Simulation summary

According to r²SCAN+rVV10 shifted to the HSE06 gap, RbTiPo2 [C2/c] has a refractive index at long wavelengths of 2.56, an electronic permittivity of 6.58, a refractive index at 589 nm of 2.92, a birefringence at long wavelengths of 0.401, a birefringence at 589 nm of 0.491 and an onset of direct absorption at 1 per μm of 1.73 eV.

At the r²SCAN+rVV10 level, GeSnTe2Y4 [#119] shows a colour CIELAB (L*) of 68, a colour CIELAB (a*) of 0.00, a colour CIELAB (b*) of 0.00 and a colour CIELAB (C*) of 1.